Simulation summary

Formula	Symmetry	Method	Result
Pb2K6O5	P-1, no. 2	r²SCAN	stiffness coefficient c24 1.4 GPa; stiffness coefficient c25 0.9 GPa; stiffness coefficient c26 -2.3 GPa; stiffness coefficient c34 0.3 GPa; stiffness coefficient c35 1.3 GPa; stiffness coefficient c36 -2.1 GPa
In3Au4Y	R-3m, no. 166	r²SCAN	stiffness coefficient c11 141 GPa; stiffness coefficient c12 81.7 GPa; stiffness coefficient c13 74.4 GPa; stiffness coefficient c33 67.5 GPa; stiffness coefficient c44 5.5 GPa; stiffness coefficient c14 -10.1 GPa
Bi2MgSr2	Cmc21, no. 36	r2SCAN+rVV10	stiffness coefficient c44 15.6 GPa; stiffness coefficient c55 27.0 GPa; stiffness coefficient c66 30.3 GPa
Mo4Bi2BaO16	C2/c, no. 15	r²SCAN	stiffness coefficient c44 26.6 GPa; stiffness coefficient c55 25.5 GPa; stiffness coefficient c66 28.8 GPa; stiffness coefficient c15 -6.1 GPa; stiffness coefficient c25 2.1 GPa; stiffness coefficient c35 5.9 GPa
BaNi2As2O8	R-3, no. 148	r2SCAN+U	stiffness coefficient c15 1.0 GPa
NH4PO2N2H4	P21/c, no. 14	r2SCAN+rVV10	stiffness coefficient c44 9.7 GPa; stiffness coefficient c55 7.7 GPa; stiffness coefficient c66 11.9 GPa; stiffness coefficient c15 6.8 GPa; stiffness coefficient c25 3.0 GPa; stiffness coefficient c35 -1.7 GPa
Zn17ZrCa	R3m, no. 160	r²SCAN	stiffness coefficient c11 177 GPa; stiffness coefficient c12 59.7 GPa; stiffness coefficient c13 48.5 GPa; stiffness coefficient c33 190 GPa; stiffness coefficient c44 59.5 GPa; stiffness coefficient c14 -2.8 GPa
AlAu4Ag4	I4/mmm, no. 139	r²SCAN	stiffness coefficient c11 145 GPa; stiffness coefficient c12 111 GPa; stiffness coefficient c13 126 GPa; stiffness coefficient c33 135 GPa; stiffness coefficient c44 53.1 GPa; stiffness coefficient c66 32.9 GPa
C11H14OS	P-1	r2SCAN+rVV10	stiffness coefficient c45 0.1 GPa; stiffness coefficient c46 -0.6 GPa; stiffness coefficient c56 1.1 GPa
SnNiAg2F8	P2/m, no. 10	r2SCAN+U	stiffness coefficient c46 8.2 GPa
AlPtSr	Pbcm, no. 57	r²SCAN	stiffness coefficient c11 84.1 GPa; stiffness coefficient c12 61.4 GPa; stiffness coefficient c13 34.6 GPa; stiffness coefficient c22 118 GPa; stiffness coefficient c23 72.0 GPa; stiffness coefficient c33 109 GPa
Pd3AgO6	Cmmm, no. 65	r²SCAN	stiffness coefficient c44 14.6 GPa; stiffness coefficient c55 50.1 GPa; stiffness coefficient c66 109 GPa
Sn2InAgBa	I4mm, no. 107	r²SCAN	stiffness coefficient c11 63.3 GPa; stiffness coefficient c12 38.0 GPa; stiffness coefficient c13 42.9 GPa; stiffness coefficient c33 66.5 GPa; stiffness coefficient c44 25.6 GPa; stiffness coefficient c66 21.6 GPa
Mn2Hf3Si4	C2/m, no. 12	r²SCAN	stiffness coefficient c44 97.9 GPa; stiffness coefficient c55 77.9 GPa; stiffness coefficient c66 122 GPa; stiffness coefficient c15 1.8 GPa; stiffness coefficient c25 14.3 GPa; stiffness coefficient c35 -16.4 GPa
V2MoPt	P4/mmm	r²SCAN	stiffness coefficient c11 317 GPa; stiffness coefficient c12 124 GPa; stiffness coefficient c13 191 GPa; stiffness coefficient c33 287 GPa; stiffness coefficient c44 99.0 GPa; stiffness coefficient c66 107 GPa
AlDy2	Pnma, no. 62	r²SCAN	stiffness coefficient c44 39.2 GPa; stiffness coefficient c55 23.8 GPa; stiffness coefficient c66 42.6 GPa